Computed values

C26H6F10N2 (P-1) was studied in r²SCAN+rVV10, where its volume of the unit cell (44 atoms) equals 493.7 Å³.

Within DFT-r2SCAN, Co4Pd3 (I4/mmm) is found to have a unit cell volume (14 atoms) of 177.5 Å³ and a volume per atom of 12.68 Å³.

GeTa2O6 (Cc) was studied in DFT-r2SCAN, where its unit cell volume equals 455.4 Å³ and its number of formula units Z equals 4.

Within r²SCAN+rVV10, Ta3RhY2O6F12 (P-3) is found to have a unit cell volume of 346.1 Å³ and a number of formula units Z of 1.

Mg3ScS4 (Cmmm) was studied in N12, where its cell volume (Z = 2) equals 270.8 Å³ and its volume per atom equals 16.93 Å³.

PuPt3 (Pm-3m) was studied in r²SCAN-L (remark: doubtful: the cell isn't fully relaxed), where its cell volume V (4 atoms) equals 72.43 Å³.

Within DFT-r2SCAN, FePd2Ni (I4/mmm) is found to have a unit cell volume of 106.4 Å³ and a number of atoms in the cell of 8.

PbRhF6 (R-3) was studied in DFT-r2SCAN, where its volume of the unit cell (hexagonal axes, 24 atoms) equals 361.3 Å³.

Sn3Gd (Pm-3m) was studied in MACE-MPA-0 (machine-learned potential) (remark: not the ground state), where its unit cell volume (Z = 1) equals 105.4 Å³.

tetragonal ZrOS (P4/nmm) was studied in PET-OMat-S (machine-learned potential), where its volume of the conventional unit cell equals 83.66 Å³ and its number of formula units Z equals 2.

Within DFT-r2SCAN, ScCdAsSe (R3m) is found to have a volume of the conventional unit cell (hexagonal axes, Z = 3) of 342.3 Å³.

Within PET-OMAD-S (machine-learned potential), W2ZrHfS8 (C2/m) is found to have a unit cell volume of 456.4 Å³ and a number of atoms in the cell of 24.

Al2VO8P (P-4) was studied in DFT-r2SCAN, where its cell volume V equals 205.1 Å³ and its number of atoms in the cell equals 12.

CsDySb2Te5 (Pnma) was studied in r²SCAN+rVV10, where its unit cell volume equals 1317 Å³, its number of formula units Z equals 4 and its volume per atom equals 36.57 Å³.

Within EAM (force field), Pt3Pd3Fe2 (Fmmm) (remark: not the ground state) is found to have a volume of the conventional unit cell (Z = 4) of 442.8 Å³ and a volume per atom of 13.84 Å³.

Within DFT-r2SCAN, W3Al (Pm-3n) is found to have a cell volume V (Z = 2) of 122.9 Å³ and a volume per atom of 15.36 Å³.

AlBN2 (P3m1) was studied in WC, where its volume of the unit cell equals 32.98 Å³, its number of formula units Z equals 1 and its volume per atom equals 8.245 Å³.

Sc3B (P6_3/mmc) was studied in DFT-r2SCAN, where its unit cell volume (8 atoms) equals 167.9 Å³ and its volume per atom equals 20.99 Å³.

LaGa3(BO3)4 (R32) was studied in DFT-r2SCAN, where its unit cell volume (hexagonal axes, Z = 3) equals 594.6 Å³ and its volume per atom equals 9.910 Å³.

MoO2Cl2·H2O (Pmn21) was studied in r²SCAN+rVV10, where its volume of the conventional unit cell equals 240.2 Å³, its number of formula units Z equals 2 and its volume per atom equals 15.01 Å³.

Within DFT-HSE06, TaLa3O7 (C222_1) is found to have a unit-cell volume (Z = 4) of 670.6 Å³.

Within DFT-r2SCAN, MoMnGa (I4mm) is found to have a unit-cell volume of 86.16 Å³ and a number of formula units Z of 2.

Within DFT-HSE06, BiAuO2 (P6_3/mmc) is found to have a cell volume (8 atoms) of 146.9 Å³ and a volume per atom of 18.36 Å³.

zinc-blende GaN (F-43m) was studied in DFT-PBEsol, where its volume of the conventional unit cell equals 90.90 Å³, its number of atoms in the cell equals 8 and its volume per atom equals 11.36 Å³.